DFT results

With r2SCAN+rVV10 with HSE06 band edges, we obtain for SnO(001) covered by NiSi₃P₄(100) a valence offset (film less substrate) of -0.46 eV and a conduction offset (film less substrate) of 0.22 eV. Calculations on SnO₂(100) covered by Mg₂GeO₄(110) with r2SCAN+rVV10 with HSE06 band edges yield a valence offset (film less substrate) of 0.185 eV and a conduction offset (film less substrate) of 2.58 eV. With r2SCAN+rVV10 with HSE06 band edges, we obtain for CsAu(100) covered by FeAs₂(101) a valence offset (film less substrate) of 0.69 eV and a conduction offset (film less substrate) of 0.94 eV. Calculations on I-42d MgSiAs2(110) on I-42d AgAlS2(110), fit 2 with r2SCAN+rVV10 with dielectric-dependent hybrid r2SCAN band edges (remark: this method missed its lab check) yield a valence offset (film less substrate) of 1.51 eV and a conduction offset (film less substrate) of -0.32 eV. Calculations on CuInSe₂(101) covered by AgGaSe₂(101) with r2SCAN+rVV10 (remark: not checked against measurements) yield a valence offset (film less substrate) of -0.55 eV and a conduction offset (film less substrate) of 0.26 eV. With r2SCAN+rVV10 with HSE06 band edges, we obtain for P42/mnm SnO2(110) on Fd-3m Si(110) a valence offset (film less substrate) of -2.92 eV and a conduction offset (film less substrate) of -1.18 eV. Calculations on Tm₂O₂S(0001) covered by SeO₂(100) with r2SCAN+rVV10 with HSE06 band edges (remark: 4f levels left out) yield a valence offset (film less substrate) of -2.02 eV and a conduction offset (film less substrate) of -1.13 eV. Calculations on YOF(0001) covered by SnO(001) with r2SCAN+rVV10 with HSE06 band edges yield a valence offset (film less substrate) of 3.31 eV and a conduction offset (film less substrate) of -3.10 eV. With r2SCAN+rVV10 with HSE06 band edges, we obtain for Fm-3m NaI(110) on P43212 Cu2S(100) a valence offset (film less substrate) of -1.18 eV and a conduction offset (film less substrate) of 1.97 eV. With r2SCAN+rVV10 with HSE06 band edges, we obtain for InGaP₂(112) [zincblende (110)] covered by LaVO₄(010) a valence offset (film less substrate) of -3.46 eV and a conduction offset (film less substrate) of -0.13 eV. Calculations on Ga₂AsP(112) [zincblende (110)] covered by SiGe(110), lattice match 2 with r2SCAN+rVV10 (remark: not checked against measurements) yield a valence offset (film less substrate) of 0.48 eV and a conduction offset (film less substrate) of -0.23 eV. With r2SCAN+rVV10 with HSE06 band edges, we obtain for Cu₂O(110) covered by cubic C(110) a valence offset (film less substrate) of -0.43 eV and a conduction offset (film less substrate) of 2.92 eV.